DFT results

Mo3S2SeTe3 [Cm, monoclinic], at 6 GPa by rVV10 -> lowest optical phonon frequency at Γ (imaginary shown as negative) 79.49 cm^-1